MoPd5 [Cmmm] was studied in PBEsol, where its cell volume (Z = 2) equals 174.9 Å³.
Within revPBE0+SOC, In2Al5As4P3 [R3m, no. 160] is found to have a cell volume (hexagonal axes, 42 atoms) of 990.2 Å³.
LuRh2PtB [P4/mmm, no. 123] was studied in PET-OMat-S (machine-learned potential), where its cell volume equals 74.00 Å³ and its number of atoms in the cell equals 5.
Within Stillinger-Weber (force field), Cd3ZnS4 [P-43m] is found to have a cell volume of 188.3 Å³ and a number of formula units Z of 1.
Within SevenNet-l3i5 (machine-learned potential), BaPdTe [I41md, no. 109] is found to have a cell volume of 364.8 Å³, a number of formula units Z of 4 and a volume per atom of 30.40 Å³.
TlPb2InCl8 [P2/m, no. 10] was studied in r2SCAN+rVV10, where its cell volume (Z = 1) equals 364.8 Å³.
zinc-blende CdSe [F-43m] was studied in BEEF-vdW, where its cell volume (8 atoms) equals 243.9 Å³.
Within r2SCAN, KInSiTe4 [I-4, no. 82] is found to have a cell volume of 529.5 Å³ and a number of atoms in the cell of 14.
β-Ag2Te [P21/c, no. 14] was studied in PET-OMat-S+D3(BJ) (machine-learned potential), where its cell volume (12 atoms) equals 264.1 Å³.
Within EAM (force field), α-Ti [P63/mmc] is found to have a cell volume (2 atoms) of 35.73 Å³.
Within r2SCAN+U+rVV10, Hg3MnO2F6 [P-3m1] is found to have a cell volume (12 atoms) of 189.8 Å³.
Within HSE06+D3, BP [R3m, no. 160] is found to have a cell volume (hexagonal axes, 30 atoms) of 337.8 Å³.
Within Tersoff (force field), Si-XII is found to have a cell volume (hexagonal axes, 24 atoms) of 436.6 Å³.
La6N5 [P-3m1, no. 164] was studied in r2SCAN+rVV10, where its cell volume (11 atoms) equals 226.5 Å³.
Within MACE-MPA-0 (machine-learned potential), KSO4 [P-1, no. 2] (remark: doubtful: it relaxed to a cell whose proportions differ from the given one's by over 8%) is found to have a cell volume (Z = 2) of 200.2 Å³.
Within WC, CdMgTe2 [P4/mmm] is found to have a cell volume (4 atoms) of 107.7 Å³ and a volume per atom of 26.94 Å³.
Within r2SCAN, Cu6FeTiSe8 [P-42m, no. 111] is found to have a cell volume (Z = 1) of 348.5 Å³.
Within HSE06, Ag3Sb11 [Cm, no. 8] is found to have a cell volume of 950.6 Å³, a number of formula units Z of 2 and a volume per atom of 33.95 Å³.
Within mBEEF, CuInTe2 [Pmn21, no. 31] (remark: doubtful: the cell isn't fully relaxed) is found to have a cell volume of 242.4 Å³ and a number of atoms in the cell of 8.
Within PBEsol, Rb [Im-3m, no. 229] is found to have a cell volume of 170.5 Å³, a number of atoms in the cell of 2 and a volume per atom of 85.25 Å³.
Within r2SCAN, Eu2ClF3 [P-4m2, no. 115] is found to have a cell volume of 115.3 Å³, a number of atoms in the cell of 6 and a volume per atom of 19.21 Å³.
Within PBEsol, KNaBi2Hf4O12 [Pmm2, no. 25] is found to have a cell volume (20 atoms) of 277.0 Å³.
BiInSe2 [C2/m, no. 12] was studied in r2SCAN+rVV10, where its cell volume (16 atoms) equals 482.2 Å³.
CaAgTeCl [C2/m] was studied in SevenNet-l3i5+D3(BJ) (machine-learned potential), where its cell volume (Z = 4) equals 416.9 Å³.